First-principles data

Task: estimate the HSE06 hybrid DFT result for La₂AgScTe₅ (Cmc2₁).
Answer: calculated energy band gap 0.67 eV